Computed values

HSE06 predicts that Li3Sc3Ag3AlGa2 (space group Imm2) has an energy relative to the composition-weighted average of LiScAgAl and LiScAgGa in their F-43m forms of 0.156 meV per atom.